r2SCAN gives tetragonal Cs₃NiH₅ (space group P4/mbm, #127) a cohesive energy of 2.29 eV/atom and a density of 3.84 g/cm³.
r2SCAN+rVV10 predicts that monoclinic RbUSe₂Cl (space group P2₁/m, #11) has a cohesive energy of 4.49 eV/atom, a density of 5.17 g/cm³ and a formation energy with spin-orbit coupling of -1.791 eV/atom.
r2SCAN+rVV10 predicts that triclinic PuI₄ (space group P-1, #2) has a cohesive energy of 2.97 eV/atom, a density of 6.02 g/cm³ and a formation energy with spin-orbit coupling of -1.070 eV/atom.
r2SCAN+rVV10 predicts that hexagonal Cs₆ScS₄ (space group P6₃mc, #186) has a cohesive energy of 3.40 eV/atom and a density of 3.74 g/cm³.
r2SCAN+rVV10 predicts that orthorhombic Ba₂NpSe₄ (space group Pbam, #55) has a cohesive energy of 4.97 eV/atom and a density of 5.99 g/cm³.
AFQMC predicts that KClF2 (space group R-3m) has a cohesive energy of 2.712 eV/atom.
r2SCAN predicts that tetragonal Sr₁₄CaLa (space group P4/mmm, #123) has a cohesive energy of 1.91 eV/atom and a density of 2.66 g/cm³.
r2SCAN+rVV10 gives orthorhombic Cs₁₁RbO₃ (space group Pmn2₁, #31) a cohesive energy of 1.94 eV/atom and a density of 2.55 g/cm³.
r2SCAN gives tetragonal Sr₆MgAg (space group I4/mmm, #139) a cohesive energy of 1.96 eV/atom and a density of 3.07 g/cm³.
r2SCAN+rVV10 predicts that AuI7 (space group P-1) has a cohesive energy of 1.76 eV/atom, a density of 5.56 g/cm³ and a formation energy with spin-orbit coupling of -0.008 eV/atom.
r2SCAN+rVV10 gives monoclinic NpI₄ (space group C2/c, #15) a cohesive energy of 3.23 eV/atom, a density of 5.65 g/cm³ and a formation energy with spin-orbit coupling of -1.076 eV/atom.
r2SCAN+rVV10 predicts that monoclinic TiS₂I₂ (space group C2/m, #12) has a cohesive energy of 3.67 eV/atom, a density of 4.21 g/cm³ and a formation energy with spin-orbit coupling of -0.868 eV/atom.
r2SCAN predicts that tetragonal Ce₄PuO₁₀ (space group I4/mmm, #139) has a cohesive energy of 6.86 eV/atom and a density of 8.01 g/cm³.
AFQMC predicts that orthorhombic AgNCO (space group Cmcm, #63) has a cohesive energy of 4.049 eV/atom.
r2SCAN+rVV10 predicts that monoclinic Cd₂NpI₈ (space group C2/m, #12) has a cohesive energy of 2.57 eV/atom, a density of 5.32 g/cm³ and a formation energy with spin-orbit coupling of -0.808 eV/atom.
r2SCAN+rVV10 gives hexagonal NpHBr₂ (space group P6₃/mmc, #194) a cohesive energy of 4.06 eV/atom, a density of 6.96 g/cm³ and a formation energy with spin-orbit coupling of -1.452 eV/atom.
r2SCAN gives orthorhombic ordered BaIn₀.₇₅Al₀.₂₅ (space group Pmm2, #25) a cohesive energy of 2.82 eV/atom and a density of 4.70 g/cm³.